First-principles data

Within HSE06 hybrid DFT, Cd2 S1 Se3 Sn1 [Cm, no. 8] (Cm site ordering, fraction of unlike pairs = 50%) is found to have an energy relative to the P1 order of 60.26 meV/atom.